{"compound": "ullmannite-type IrSbSe", "space_group": "P213", "system": "p-type carriers", "method": "HSE06+SOC", "max. power factor/τ (T = 300 K) [×10¹⁰ W/(m K² s)]": 16, "max. power factor/τ (T = 600 K) [×10¹⁰ W/(m K² s)]": 43, "max. power factor/τ (T = 900 K) [×10¹⁰ W/(m K² s)]": 61}
{"compound": "strontium magnesium silicide SrMg3Si2", "space_group": "C2/m", "system": "p-type carriers", "method": "HSE06+SOC", "max. power factor/τ (T = 300 K) [×10¹⁰ W/(m K² s)]": 2.1, "max. power factor/τ (T = 600 K) [×10¹⁰ W/(m K² s)]": 8.6, "max. power factor/τ (T = 900 K) [×10¹⁰ W/(m K² s)]": 19}
{"compound": "WC-type NbN", "system": "p-type carriers", "method": "r2SCAN+SOC", "remark": "The undoped crystal's own electrons and holes change the coefficient by 10 μV/K or more up to 10²⁰ per cm³ at 300 K, up to 10²¹ at 600 K and up to 10²¹ at 900 K, and the second set's often at heavier doping and lower temperature too. Those values hang on the overlap, and on giving electrons and holes the same relaxation time. r2SCAN can close a real gap. HSE06 gives these bands no gap", "max. power factor/τ (T = 300 K) [×10¹⁰ W/(m K² s)]": 8.7, "max. power factor/τ (T = 600 K) [×10¹⁰ W/(m K² s)]": 30, "max. power factor/τ (T = 900 K) [×10¹⁰ W/(m K² s)]": 53}
{"compound": "YScO3", "space_group": "P63cm", "system": "electrons", "method": "r2SCAN+SOC", "max. power factor/τ (T = 300 K) [×10¹⁰ W/(m K² s)]": 19, "max. power factor/τ (T = 600 K) [×10¹⁰ W/(m K² s)]": 38, "max. power factor/τ (T = 900 K) [×10¹⁰ W/(m K² s)]": 56}
{"compound": "yttrium rhodium carbide YRh3C", "space_group": "Pm-3m", "system": "mobile electrons", "method": "HSE06+SOC", "max. power factor/τ (T = 300 K) [×10¹⁰ W/(m K² s)]": 1.1, "max. power factor/τ (T = 600 K) [×10¹⁰ W/(m K² s)]": 6.0, "max. power factor/τ (T = 900 K) [×10¹⁰ W/(m K² s)]": 13}
{"compound": "Rb2Hg2PdBr8", "space_group": "C2/m", "system": "holes", "method": "r2SCAN+SOC", "remark": "The undoped crystal's own electrons and holes change the coefficient by 10 μV/K or more up to 10¹⁸ per cm³ at 900 K, and the second set's often at heavier doping and lower temperature too. Those values hang on the gap, and on giving electrons and holes the same relaxation time. r2SCAN usually makes a gap too narrow; The holes are so heavy that they may hop rather than move in bands, which the calculation assumes", "max. power factor/τ (T = 300 K) [×10¹⁰ W/(m K² s)]": 3.0, "max. power factor/τ (T = 600 K) [×10¹⁰ W/(m K² s)]": 2.0, "max. power factor/τ (T = 900 K) [×10¹⁰ W/(m K² s)]": 1.6}
{"compound": "beryllium bromide BeBr2", "space_group": "Ibam", "system": "p-type carriers", "method": "r2SCAN+SOC", "max. power factor/τ (T = 300 K) [×10¹⁰ W/(m K² s)]": 17, "max. power factor/τ (T = 600 K) [×10¹⁰ W/(m K² s)]": 25, "max. power factor/τ (T = 900 K) [×10¹⁰ W/(m K² s)]": 26}
{"compound": "Ag2Ga2GeO6", "space_group": "C2/m", "system": "mobile electrons", "method": "r2SCAN+SOC", "max. power factor/τ (T = 300 K) [×10¹⁰ W/(m K² s)]": 2.7, "max. power factor/τ (T = 600 K) [×10¹⁰ W/(m K² s)]": 7.5, "max. power factor/τ (T = 900 K) [×10¹⁰ W/(m K² s)]": 14}
{"compound": "AgZr2(PO4)3", "space_group": "R-3c", "system": "mobile electrons", "method": "r2SCAN+SOC", "remark": "The electrons are so heavy that they may hop rather than move in bands, which the calculation assumes", "max. power factor/τ (T = 300 K) [×10¹⁰ W/(m K² s)]": 5.8, "max. power factor/τ (T = 600 K) [×10¹⁰ W/(m K² s)]": 6.9, "max. power factor/τ (T = 900 K) [×10¹⁰ W/(m K² s)]": 8.6}
{"compound": "potassium calcium chloride KCaCl3", "space_group": "Pm-3m", "system": "p-type carriers", "method": "HSE06+SOC", "max. power factor/τ (T = 300 K) [×10¹⁰ W/(m K² s)]": 26, "max. power factor/τ (T = 600 K) [×10¹⁰ W/(m K² s)]": 47, "max. power factor/τ (T = 900 K) [×10¹⁰ W/(m K² s)]": 59}
{"compound": "KGeON", "space_group": "Pca21", "system": "p-type carriers", "method": "r2SCAN+SOC", "max. power factor/τ (T = 300 K) [×10¹⁰ W/(m K² s)]": 7.4, "max. power factor/τ (T = 600 K) [×10¹⁰ W/(m K² s)]": 18, "max. power factor/τ (T = 900 K) [×10¹⁰ W/(m K² s)]": 22}
{"compound": "ordered HgSe0.5S0.5", "space_group": "I-42d", "system": "mobile electrons", "method": "HSE06+SOC", "max. power factor/τ (T = 300 K) [×10¹⁰ W/(m K² s)]": 0.47, "max. power factor/τ (T = 600 K) [×10¹⁰ W/(m K² s)]": 1.7, "max. power factor/τ (T = 900 K) [×10¹⁰ W/(m K² s)]": 3.5}
{"compound": "CdCN3H6I3", "space_group": "Cc", "system": "mobile electrons", "method": "HSE06+SOC", "max. power factor/τ (T = 300 K) [×10¹⁰ W/(m K² s)]": 4.4, "max. power factor/τ (T = 600 K) [×10¹⁰ W/(m K² s)]": 12, "max. power factor/τ (T = 900 K) [×10¹⁰ W/(m K² s)]": 20}
{"compound": "strontium calcium aluminum arsenide Sr2CaAl2As4", "space_group": "C2/m", "system": "p-type carriers", "method": "HSE06+SOC", "max. power factor/τ (T = 300 K) [×10¹⁰ W/(m K² s)]": 9.1, "max. power factor/τ (T = 600 K) [×10¹⁰ W/(m K² s)]": 25, "max. power factor/τ (T = 900 K) [×10¹⁰ W/(m K² s)]": 39}
{"compound": "Sr2(O2)F2", "space_group": "C2/m", "system": "mobile electrons", "method": "HSE06+SOC", "max. power factor/τ (T = 300 K) [×10¹⁰ W/(m K² s)]": 16, "max. power factor/τ (T = 600 K) [×10¹⁰ W/(m K² s)]": 45, "max. power factor/τ (T = 900 K) [×10¹⁰ W/(m K² s)]": 70}
{"compound": "potassium oxide K2O2", "space_group": "Cmce", "system": "p-type carriers", "method": "r2SCAN+SOC", "remark": "The holes are so heavy that they may hop rather than move in bands, which the calculation assumes", "max. power factor/τ (T = 300 K) [×10¹⁰ W/(m K² s)]": 16, "max. power factor/τ (T = 600 K) [×10¹⁰ W/(m K² s)]": 17, "max. power factor/τ (T = 900 K) [×10¹⁰ W/(m K² s)]": 15}
{"compound": "Ca2InSbO6", "space_group": "P21/c", "system": "electrons", "method": "HSE06+SOC", "max. power factor/τ (T = 300 K) [×10¹⁰ W/(m K² s)]": 2.6, "max. power factor/τ (T = 600 K) [×10¹⁰ W/(m K² s)]": 7.3, "max. power factor/τ (T = 900 K) [×10¹⁰ W/(m K² s)]": 13}
{"compound": "ZnIn2SeS3", "space_group": "P1", "system": "p-type carriers", "method": "r2SCAN+SOC", "max. power factor/τ (T = 300 K) [×10¹⁰ W/(m K² s)]": 11, "max. power factor/τ (T = 600 K) [×10¹⁰ W/(m K² s)]": 38, "max. power factor/τ (T = 900 K) [×10¹⁰ W/(m K² s)]": 62}
{"compound": "monoclinic LaTaO4", "system": "mobile electrons", "method": "HSE06+SOC", "max. power factor/τ (T = 300 K) [×10¹⁰ W/(m K² s)]": 20, "max. power factor/τ (T = 600 K) [×10¹⁰ W/(m K² s)]": 39, "max. power factor/τ (T = 900 K) [×10¹⁰ W/(m K² s)]": 53}
{"compound": "niobium rhodium indium antimonide Nb2Rh2InSb", "space_group": "I-42d", "system": "p-type carriers", "method": "HSE06+SOC", "max. power factor/τ (T = 300 K) [×10¹⁰ W/(m K² s)]": 5.9, "max. power factor/τ (T = 600 K) [×10¹⁰ W/(m K² s)]": 19, "max. power factor/τ (T = 900 K) [×10¹⁰ W/(m K² s)]": 30}
{"compound": "Sr3Te4O11", "space_group": "P-1", "system": "p-type carriers", "method": "r2SCAN+SOC", "remark": "The holes are so heavy that they may hop rather than move in bands, which the calculation assumes", "max. power factor/τ (T = 300 K) [×10¹⁰ W/(m K² s)]": 7.4, "max. power factor/τ (T = 600 K) [×10¹⁰ W/(m K² s)]": 7.3, "max. power factor/τ (T = 900 K) [×10¹⁰ W/(m K² s)]": 6.0}
{"compound": "Zn2InPN4", "space_group": "Pmn21", "system": "mobile electrons", "method": "r2SCAN+SOC", "max. power factor/τ (T = 300 K) [×10¹⁰ W/(m K² s)]": 2.1, "max. power factor/τ (T = 600 K) [×10¹⁰ W/(m K² s)]": 5.8, "max. power factor/τ (T = 900 K) [×10¹⁰ W/(m K² s)]": 10}
{"compound": "ZnAu2O4", "space_group": "I41/a", "system": "electrons", "method": "HSE06+SOC", "max. power factor/τ (T = 300 K) [×10¹⁰ W/(m K² s)]": 21, "max. power factor/τ (T = 600 K) [×10¹⁰ W/(m K² s)]": 28, "max. power factor/τ (T = 900 K) [×10¹⁰ W/(m K² s)]": 30}
{"compound": "barium silver arsenide BaAgAs", "space_group": "P63/mmc", "system": "mobile electrons", "method": "HSE06+SOC", "peak relaxation-time-normalized power factor at 300 K with S at least 100 μV K⁻¹ in absolute value [×10¹⁰ W/(m K² s)]": 19}
{"compound": "LiCl·H2O", "space_group": "Cmcm", "system": "p-type carriers", "method": "r2SCAN+SOC", "max. power factor/τ (T = 300 K) [×10¹⁰ W/(m K² s)]": 26, "max. power factor/τ (T = 600 K) [×10¹⁰ W/(m K² s)]": 41, "max. power factor/τ (T = 900 K) [×10¹⁰ W/(m K² s)]": 45}
{"compound": "KMgBO3", "space_group": "P213", "system": "mobile electrons", "method": "HSE06+SOC", "max. power factor/τ (T = 300 K) [×10¹⁰ W/(m K² s)]": 3.0, "max. power factor/τ (T = 600 K) [×10¹⁰ W/(m K² s)]": 8.5, "max. power factor/τ (T = 900 K) [×10¹⁰ W/(m K² s)]": 15}
{"compound": "Ca(NH2)2", "space_group": "P21/c", "system": "holes", "method": "r2SCAN+SOC", "max. power factor/τ (T = 300 K) [×10¹⁰ W/(m K² s)]": 28, "max. power factor/τ (T = 600 K) [×10¹⁰ W/(m K² s)]": 53, "max. power factor/τ (T = 900 K) [×10¹⁰ W/(m K² s)]": 60}
{"compound": "strontium aluminum arsenide Sr3AlAs3", "space_group": "Cmce", "system": "p-type carriers", "method": "r2SCAN+SOC", "remark": "The undoped crystal's own electrons and holes change the coefficient by 10 μV/K or more up to 10¹⁸ per cm³ at 900 K, and the second set's often at heavier doping and lower temperature too. Those values hang on the gap, and on giving electrons and holes the same relaxation time. r2SCAN usually makes a gap too narrow. HSE06 gives these bands a gap of 1.52 eV", "max. power factor/τ (T = 300 K) [×10¹⁰ W/(m K² s)]": 6.2, "max. power factor/τ (T = 600 K) [×10¹⁰ W/(m K² s)]": 15, "max. power factor/τ (T = 900 K) [×10¹⁰ W/(m K² s)]": 20}
{"compound": "Ba2Si5N8", "space_group": "Pmn21", "system": "mobile electrons", "method": "r2SCAN+SOC", "max. power factor/τ (T = 900 K) [×10¹⁰ W/(m K² s)]": 34}
{"compound": "6R-PbI2", "space_group": "R-3m", "system": "p-type carriers", "method": "r2SCAN+SOC", "max. power factor/τ (T = 300 K) [×10¹⁰ W/(m K² s)]": 26, "max. power factor/τ (T = 600 K) [×10¹⁰ W/(m K² s)]": 52, "max. power factor/τ (T = 900 K) [×10¹⁰ W/(m K² s)]": 66}
{"compound": "SbSe2", "space_group": "C2/m", "system": "p-type carriers", "method": "r2SCAN+SOC", "remark": "The undoped crystal's own electrons and holes change the coefficient by 10 μV/K or more up to 10¹⁹ per cm³ at 900 K, and the second set's often at heavier doping and lower temperature too. Those values hang on the gap, and on giving electrons and holes the same relaxation time. r2SCAN usually makes a gap too narrow. HSE06 gives these bands a gap of 1.14 eV", "max. power factor/τ (T = 300 K) [×10¹⁰ W/(m K² s)]": 35, "max. power factor/τ (T = 600 K) [×10¹⁰ W/(m K² s)]": 62, "max. power factor/τ (T = 900 K) [×10¹⁰ W/(m K² s)]": 82}
{"compound": "Rb2TeSe2", "space_group": "Cmc21", "system": "p-type carriers", "method": "HSE06+SOC", "max. power factor/τ (T = 300 K) [×10¹⁰ W/(m K² s)]": 7.9, "max. power factor/τ (T = 600 K) [×10¹⁰ W/(m K² s)]": 17, "max. power factor/τ (T = 900 K) [×10¹⁰ W/(m K² s)]": 21}